DFT results

[r2SCAN+D3(BJ)] CH3BrClF in Pnma: cell volume = 398.2 Å³, number of formula units Z = 4
[r2SCAN] RaCu₂ in #191: unit cell volume = 78.03 Å³, number of formula units Z = 1
[LDA] NbWC in #156: unit cell volume (Z = 1) = 38.54 Å³
[SevenNet-l3i5 (machine-learned potential)] Ca2SiCO6 in R32: unit cell volume (hexagonal axes, 30 atoms) = 406.1 Å³, volume per atom = 13.54 Å³
[PET-OMAD-S (machine-learned potential)] HfRhAs in #62: cell volume V (Z = 4) = 191.0 Å³
[RPBE] wurtzite gallium phosphide in #186: volume of the conventional unit cell = 87.13 Å³, number of atoms in the cell = 4
[LDA] IrPdGe₂ in #4: volume of the unit cell (Z = 2) = 117.5 Å³, volume per atom = 14.68 Å³
[r2SCAN] AuCu₄Mg₃Zn in #42: cell volume = 529.0 Å³, number of formula units Z = 4
[PET-OMat-S (machine-learned potential)] NiPdIn₂ in #12: unit cell volume = 464.2 Å³, number of formula units Z = 6, volume per atom = 19.34 Å³
[r2SCAN+SOC] Mg4La2PtZn in Amm2: volume of the unit cell (Z = 2) = 383.4 Å³
[r2SCAN] Co₂Pd₁₄S₇ in #42: unit-cell volume = 1428 Å³, number of atoms in the cell = 92
[PET-OMat-S (machine-learned potential)] PtNiCu₂ in #25: conventional cell volume = 50.43 Å³, number of atoms in the cell = 4, volume per atom = 12.61 Å³